Computed values

[r²SCAN] (100) C15 ScNi2 surface, top layer 2 Ni, then Sc: E_vac − EF = 4.26 eV